Simulation summary

AgIn2PSe2 in I-4m2, No. 119, Sr_Ag, under the most favorable growth conditions for the defect / r²SCAN+rVV10 with HSE06 band edges / formation energy with the Fermi level at midgap: 1.10 eV
Sr2Pd2Mn2Si3Ge in C2 / PET-OMat-S (machine-learned potential) / polycrystalline shear wave velocity: 3.002 km/s / θD from elastic constants: 377.5 K